Computed values

| Formula | Symmetry | Functional | Result |
|---|---|---|---|
| Ce3MnAlS7 | P63 | r²SCAN | cell volume (Z = 2) 539.5 Å³ |
| ordered ZnSe₀.₂Te₀.₈ | Imm2 | SCAN+rVV10 | unit-cell volume (20 atoms) 534.4 Å³; volume per atom 26.72 Å³ |
| Mo₈Ta₃ | C2/m | EAM (force field) | unit-cell volume 355.9 Å³; number of formula units Z 2; volume per atom 16.18 Å³ |
| ZnGaO₅P | P2₁/c | r²SCAN | unit cell volume (Z = 4) 400.0 Å³ |
| cubic antiperovskite SnCa₃O | - | PBE | unit cell volume (5 atoms) 114.0 Å³ |
| Ca₂SbF | Pmmn | PET-MAD-S 1.6 (machine-learned potential) | unit-cell volume (Z = 2) 203.8 Å³ |
| Mo₂WSi₆ | C222 | PBE | unit cell volume 244.4 Å³; number of formula units Z 2 |
| Sb₁₅IF₄₈ | Cm | optB86b-vdW | cell volume V (Z = 2) 2086 Å³; volume per atom 16.30 Å³ |